Computed values

Compound	Space group	System	Method	Remark	Result
alpha-Ga4GeO8	C2/m, #12	-	r2SCAN	-	average linear TEC at T = 1000 K 6.6 10⁻⁶/K; average linear TEC at T = 1300 K 6.8 10⁻⁶/K
ScLaGe2O7	C2, #5	T/K = 600	r2SCAN	-	wavenumber below which modes carry 50% of the heat in a polycrystal with 100 nm grains 74 cm⁻¹; wavenumber below which modes carry 90% of the heat in a polycrystal with 100 nm grains 343 cm⁻¹
scandium tellurate (Sc2TeO6)	P4_2/mnm, #136	tellurium self-interstitial (Te_i), growth conditions most conducive to defect formation	r²SCAN with HSE06 band edges	further charges may be stable	formation energy (charge +4, Fermi level at VBM) -2.47 eV; formation energy (charge +3, Fermi level at VBM) -0.06 eV; formation energy (charge +2, Fermi level at VBM) 1.60 eV
AlVO5P (1 1 1) surface	C2/c, #15	-	r2SCAN	may be polar	γ_surf 1.4 J/m²
MgIn2VO6	P1	-	r²SCAN+U shifted to the HSE06 gap	-	absorption threshold for vertical transitions at α = 1 μm⁻¹ 2.83 eV; theoretical E_onset − E_g 0.17 eV; absorption threshold for vertical transitions at α = 10 μm⁻¹ 4.55 eV; optical absorption coefficient for vertical transitions at a wavelength of 589 nm 0.00 per μm; ideal solar cell efficiency η (thickness L = 0.5 μm, direct absorption) 5.0 %
Fe5Co4Ge	R-3m	double counting: fixed, bands: r2scan, kelvin: 600	r²SCAN+DMFT at 600 K with a fixed double counting	-	percentage of magnetic-ion-derived states at the poorer edge of the DMFT gap E_g, reported as 0 if E_g is zero or set by a wide band 0.00 %
FeRhPtCu	F-43m	-	r²SCAN with spin–orbit coupling	-	orbital magnetic moment of iron with spins along the a axis 0.055 Bohr magnetons; orbital magnetic moment of rhodium with spins along the a axis 0.005 Bohr magnetons; orbital magnetic moment of platinum with spins along the a axis 0.079 Bohr magnetons
Mn3Pb2O8	C2/m, #12	-	r²SCAN+U+rVV10	-	E_above_hull 0.0 meV atom⁻¹; theoretical density 6.96 g/cm^3; formation energy per atom including spin-orbit coupling -1.679 eV per atom
Sr4SeS3	C2/m	Co on Sr's site, site 4i at 0.37 0 0.13	r²SCAN+rVV10 with HSE06 band edges	further charges may be stable	no-phonon line energy for hole trapping by the defect in charge state -1 2.00 eV; Franck–Condon shift for hole capture at charge -1 0.53 eV; avg. phonon energy (h⁺ capture at q = -1) 23 meV; classical hole capture barrier from the configuration coordinate diagram (initial charge -1) 1.01 eV; E_em (radiative h⁺ capture, initial charge -1) 1.47 eV; photoluminescence linewidth at 300 K for recombination of a valence-band hole with the defect in charge state -1 0.40 eV
scandium carbodiimide (Sc2(CN2)3)	R-3c, #167	silicon dopant on a nitrogen site (SiN), in equilibrium with the host's decomposition products	r²SCAN with HSE06 band edges	further charges may be stable	formation energy (charge +3, Fermi level at VBM) 0.13 eV; formation energy (charge +2, Fermi level at VBM) 3.00 eV; formation energy (charge +1, Fermi level at VBM) 4.74 eV; formation energy (charge 0, Fermi level at VBM) 7.37 eV; formation energy (charge -1, Fermi level at VBM) 10.28 eV
non-crystalline Hf0.52Ta0.48Ox	-	-	r²SCAN+rVV10	a learned potential made the glass	isochoric specific heat capacity from harmonic phonons at 100 K 0.119 J/(g K); isochoric specific heat capacity from harmonic phonons at 150 K 0.176 J/(g K); isochoric specific heat capacity from harmonic phonons at 200 K 0.221 J/(g K); isochoric specific heat capacity from harmonic phonons at 250 K 0.254 J/(g K); isochoric specific heat capacity from harmonic phonons at 300 K 0.280 J/(g K); isochoric specific heat capacity from harmonic phonons at 400 K 0.313 J/(g K)
K2Ni(H2P2O7)2·2H2O	P-1, #2	-	r²SCAN+U	-	elastic stiffness C24 3.9 GPa; elastic stiffness C25 3.1 GPa; elastic stiffness C26 -1.1 GPa; elastic stiffness C34 6.3 GPa; elastic stiffness C35 4.7 GPa; elastic stiffness C36 0.8 GPa
non-crystalline Al0.58Si0.28Ca0.14Ox	-	-	r²SCAN+rVV10	a learned potential made the glass	mass per unit volume 2.82 g/cm^3
Pd3Pt2CoMn2	Amm2, #38	at p = 5 GPa	PBEsol	-	net magnetization 1.3 Bohr magnetons per atom
C22H28MnN4O6	P-1, #2	-	r²SCAN+rVV10	-	modulus of rigidity 7.8 GPa; modulus of elasticity in tension 20.8 GPa; Poisson's ratio 0.34; theoretical density 1.57 g/cm^3; incompressibility K 16.0 GPa; universal elastic anisotropy index 5.2
Zn2AgSr5	I4/mcm, #140	-	r2SCAN	-	interstitial electron count per f.u. 0.15
HfZr3C2Te2	P3m1	-	r2SCAN	-	modulus of rigidity 98.2 GPa; modulus of elasticity in tension 240 GPa; Poisson's ratio 0.22; theoretical density 8.40 g/cm^3; incompressibility K 144 GPa; universal elastic anisotropy index 0.06
BeSiAs2	Pna21	-	HSE06	-	theoretical energy gap 1.5 eV
ZnCu3Ca2Si4	P-4m2, #115	-	r2SCAN	-	average interband ε₂ between 800 and 2500 nm 21
SnPbK2Sb2	P3m1, #156	-	HSE06	-	theoretical E_g^dir 0.79 eV; theoretical electronic band gap E_g with SOC included 0.00 eV
Co3FeSc2	R-3m, #166	-0.8% isotropic strain within the (0001) plane	WC	-	theoretical energy gap 0.0 eV
PuPO4F	Pnma, #62	-	r²SCAN shifted to the HSE06 gap	-	n (E ∥ a, λ = 589 nm) 1.87; refractive index along the b axis at 589 nm 1.88; real part of the refractive index for E ∥ c at 589 nm 1.99
AlNb2C	R-3m, #166	-	HSE06	-	density of states within about 0.2 eV of the Fermi energy 0.441 states/eV per atom; mean magnitude of the group velocity on the Fermi surface 5.026 10⁵ m/s
Bi2Ca2Sr	P-3m1, #164	-	r²SCAN+rVV10	-	bulk modulus B 31 GPa